| formula | space group | case | functional | remark | result | experimental value |
|---|---|---|---|---|---|---|
| NaLaO2 | R-3m | - | r²SCAN | - | E_form -2.86 eV per atom | - |
| sinoite (Si2N2O) | - | +1% uniaxial strain parallel to [010] | GGA-PBEsol | without LO-TO splitting | highest-frequency Γ mode without LO–TO splitting 1062 cm⁻¹ | - |
| threefold vacancy in HfO2 at Δμ(O) = −3 eV | - | - | HSE | - | trap depth of the first electron 2.10 eV; structural relaxation energy associated with the first electron 1.28 eV; U parameter of the defect centre 0.515 eV; binding energy (BE) 0.000 eV | - |
| Ca(SCN)Cl | Pnma | - | r²SCAN | - | optical permittivity ε_opt 3.48 | - |
| In9Pb2Bi9 | R3m | - | r²SCAN | - | magnetic moment per atom 0.00 Bohr magnetons per atom | - |
| KBrF2 | P4/mmm | - | r²SCAN | - | ρ 3.07 g/cm3; E_hull (compound itself excluded from the hull) 59 meV/atom; cohesive energy per atom 2.80 eV per atom | - |
| WOCl3 | Imm2 | - | r²SCAN+rVV10 | - | ρ 4.54 g/cm3; E_hull (compound itself excluded from the hull) 6 meV/atom; cohesive energy per atom 4.51 eV per atom | - |
| NbMoN2 | P-6m2 | tungsten replacing molybdenum, 1 of 9 replaced | MACE-MPA-0 (machine-learned potential) | - | substitution energy E_sub 0.00 eV | - |
| InScAl2O6 | I-42m | - | MACE-MPA-0 (machine-learned potential) | - | lowest ω_opt(Γ) (< 0 if imaginary) -291.8 cm⁻¹ | - |
| Li2Fe3TeO8 | P63mc | - | r²SCAN | - | maximum spin magnetic moment on a single atom 4.034 Bohr magnetons | - |
| B2 ScCd | Pm-3m | - | r²SCAN | - | ρ 5.98 g/cm3; cohesive energy per atom 2.87 eV per atom; Fermi-level density of states 0.81 per eV per atom | - |
| normal spinel MgAl2O4 | - | -3% uniaxial strain parallel to [001] | GGA-PBEsol | - | lowest ω_opt(Γ) (< 0 if imaginary) 244.9 cm⁻¹; average lattice thermal conductivity at room temperature 34.24 W m-1 K-1; phonon thermal conductivity κ_ph in the plane normal to c at room temperature 33.52 W m-1 K-1; lattice thermal conductivity in the c direction at room temperature 35.68 W m-1 K-1; isotopically pure lattice thermal conductivity κ_pure at room temperature, averaged over x, y and z 34.63 W m-1 K-1 | unstrained MgAl2O4 (spinel, Fd-3m): thermal conductivity = 15.1 W/(m K) (ceramic), thermal conductivity = 0.15 W/(cm K) (single crystal, 298 K), thermal conductivity = 14.6 W/(m K) (298 K) |
| γ-MoC | P-6m2 | - | r²SCAN | - | density of electronic states g(E) within roughly 0.2 eV on either side of the Fermi level 0.195 states/eV per atom; avg. Fermi velocity v_F 5.849 10⁵ m/s; polarization-averaged intraband plasma energy 4.187 eV; basal-plane Drude plasma energy ħω_p 4.380 eV; ħω_p,c 3.771 eV; orientation-averaged ρλ product 17.07 10⁻¹⁶ Ω m² | - |
| Pd2Cd2In | P4/mbm | - | r²SCAN | - | ρ 9.66 g/cm3; E_hull (compound itself excluded from the hull) 47 meV/atom; cohesive energy per atom 2.95 eV per atom; Fermi-level density of states 0.33 per eV per atom | - |
| KAuF4 | I4/mcm | - | QSGW | - | E_g^dir (QSGW) 8.66 eV | - |
| Co4H | P-3m1 | - | r²SCAN | - | ρ 8.84 g/cm3; cohesive energy per atom 4.20 eV per atom; Fermi-level density of states 0.66 per eV per atom | - |